Simulation summary

According to r²SCAN+U, the (100) surface of Cu2Ti3O7 [P-1] (on: cation) has a H2O adsorption energy at a metal or metalloid cation site of -0.98 eV, a NH3 adsorption energy at a metal or metalloid cation site of -1.28 eV and an adsorption energy difference (H2O minus NH3) at a metal or metalloid cation site of 0.31 eV.
According to r2SCAN, the (101) surface plane of CuO [P42/mmc, No. 131] (on: cation) has a H2O adsorption energy at a metal or metalloid cation site of -1.10 eV.